| Compound | Symmetry | Case | Functional | Remark | Result |
|---|---|---|---|---|---|
| C₁₆H₁₄CaN₂O₄ | C2/c, #15 | (010) face, outermost layer 2 H, subsurface 2 H and C₂N₂, from the bulk band edges | r2SCAN+rVV10 | - | surface ionization energy 5.92 eV |
| VSiO3 | C2/c | (010) surface, ending in VO2 over VSi2O2, from the bulk band edges | HSE06 | - | surface ionization energy 4.63 eV |
| Gd2 O6 W1 | P2₁2₁2₁, #19 | (010) face, outermost layer Gd, subsurface O, from the bulk band edges | r2SCAN | - | surface ionization energy 6.97 eV |
| DyNiBi | F-43m | (111) surface, ending in Bi over Ni, from the bulk band edges | r2SCAN | 4f levels left out | surface ionization energy 4.73 eV |
| Bi2PoSe2 | R-3m | (0001) surface | r2SCAN+rVV10 | - | surface ionization energy 5.89 eV |
| Ag1 Fe1 O8 S2 | C2/m, #12 | (110) face, outermost layer O, subsurface S and O, from the bulk band edges | r2SCAN+U | - | surface ionization energy 8.85 eV |
| La1 O12 Sb5 | R3̄m, #166 | (011̄2) face, outermost layer 2 O, subsurface LaSb, from the bulk band edges | r2SCAN | - | surface ionization energy 6.94 eV |
| Al1 Mg1 N1 O1 | Pca2₁, #29 | (110) face, outermost layer MgO, subsurface AlN, from the bulk band edges | HSE06 | - | surface ionization energy 5.66 eV |
| zincospiroffite (Zn₂Te₃O₈) | - | (111) face | r2SCAN | - | surface ionization energy 6.53 eV |
| Ag3 Ta1 Te4 | P4̄3m, #215 | (111) face, outermost layer Ta, subsurface 4 Te, from the bulk band edges | HSE06 | - | surface ionization energy 4.53 eV |
| As4 In2 Sn1 Zn1 | I4̄2m, #121 | (102) face | r2SCAN+rVV10 | - | surface ionization energy 5.06 eV |
| crocoite (lead(II) chromate) | - | (110) face, non-spin-polarized | r2SCAN+rVV10 | - | surface ionization energy 7.47 eV |
| Ba1 O7 Si2 Zn2 | Cmcm, #63 | (111) face, outermost layer Ba, subsurface 2 O, from the bulk band edges | HSE06 | - | surface ionization energy 6.61 eV |
| B5 Cd1 La1 O10 | P2₁/c, #14 | (102̄) face | r2SCAN | - | surface ionization energy 5.58 eV |
| Ge7 Si25 | P1, #1 | (110) face, outermost layer Ge₂Si₆, subsurface 8 Si, from the bulk band edges | r2SCAN | - | surface ionization energy 4.92 eV |
| Ca1 F8 Li1 U1 | I4̄, #82 | (112) face, outermost layer F, subsurface F and F, from the bulk band edges | r2SCAN+U | - | surface ionization energy 8.32 eV |
| Sr2VN3 | C2/c | (010) surface, ending in 2 Sr over 2 N, from the bulk band edges | HSE06 | - | surface ionization energy 2.71 eV |
| Mg4 O5 V1 | I4/m, #87 | (001) face, 8.5 Å slab | r2SCAN | not the ground state | surface ionization energy 1.85 eV |
| O4 S1 Si1 | P2₁/c, #14 | (001) face | r2SCAN | - | surface ionization energy 7.27 eV |
| Se1 Te2 Zn3 | P6₃mc, #186 | (101̄0) face, 7.2 Å slab | r2SCAN | - | surface ionization energy 5.44 eV |
| wurtzite lithium bromide | - | (101̄0) face | r2SCAN | - | surface ionization energy 7.38 eV |
| Mn2Ti3O8 | P4332 | (110) surface | r2SCAN | - | surface ionization energy 6.10 eV |
| Ag3 S1 Se3 V1 | R3m, #160 | (0001) face, outermost layer 3 Ag, subsurface S, from the bulk band edges | HSE06 | - | surface ionization energy 6.53 eV |
| YAl(BO3)2 | R-3 | (10-14) surface | r2SCAN | - | surface ionization energy 6.80 eV |
| Ba1 Se4 W1 | Pnma, #62 | (001) face | r2SCAN+rVV10 | - | surface ionization energy 5.65 eV |
| lithium niobite | R3m, #160 | (011̄11) face, outermost layer O, subsurface Li, from the bulk band edges | HSE06 | - | surface ionization energy 3.64 eV |
| copper gallium ditelluride | - | film, in (110) orientation,, approx. thickness 8 Å, S instead of the outermost Te | LDA | - | ionization energy 5.14 eV |
| CsAg3Se2 | C2/m | (100) surface, 22.8 Å film | r2SCAN | - | surface ionization energy 3.93 eV |
| Hf3 N2 O3 | Cmcm, #63 | (010) face, outermost layer 2 O, subsurface 2 Hf, from the bulk band edges | r2SCAN | - | surface ionization energy 6.43 eV |
| As3 Be2 P1 Sn2 | C2, #5 | (001) face, outermost layer As, subsurface Sn, from the bulk band edges | HSE06 | - | surface ionization energy 4.86 eV |
| aluminium iodate | P6₃, #173 | (101̄0) face | r2SCAN | - | surface ionization energy 7.89 eV |
| GaAlO3 | Pna21 | (100) surface, ending in 2 O (out of Ga2Al2O3) over Ga2Al2O (out of Ga2Al2O3) and 6 O, from the bulk band edges | HSE06 | - | surface ionization energy 8.43 eV |